Computed values

* InGaPAs (space group No. 115): PBE volume of the unit cell 200.1 Å³, number of formula units Z 2
* LuSAt (space group No. 59): r2SCAN+rVV10 volume of the unit cell (6 atoms) 201.3 Å³
* BaSc2AgZn (space group I4mm): r2SCAN+D3(BJ)+SOC conventional cell volume 263.1 Å³, number of formula units Z 2
* LiAuI4 (space group No. 14): r2SCAN+D4 unit-cell volume (Z = 2) 407.5 Å³
* FeNi2P2 (space group No. 12): r2SCAN unit cell volume (10 atoms) 122.0 Å³
* MnCo2Pd (space group No. 99): PET-OMat-S (machine-learned potential) cell volume 51.26 Å³, number of atoms in the cell 4
* H6InGaN2F6 (space group Cm): PBEsol+D3(BJ) unit-cell volume (32 atoms) 305.0 Å³
* NaMgHBr2 (space group No. 10): PBEsol unit cell volume 103.9 Å³, number of atoms in the cell 5